Simulation summary

compound  space group  theory  result
CoTi<sub>2</sub>O<sub>10</sub>P<sub>2</sub>  P2<sub>1</sub>/c  r²SCAN+U  μ<sub>0M</sub> 0.20 T
HgVBr3  P-1  r²SCAN+U+rVV10  μ<sub>0M</sub> 0.15 T; degree of spin polarisation at the Fermi energy 70 %
vanadium telluride V<sub>2</sub>Te<sub>3</sub>  P-1  r²SCAN  μ<sub>0M</sub> 0.37 T; degree of spin polarisation at the Fermi energy 71 %
Co<sub>2</sub>MoGa intermetallic  Fm-3m  r²SCAN  μ<sub>0M</sub> 0.69 T; degree of spin polarisation at the Fermi energy 97 %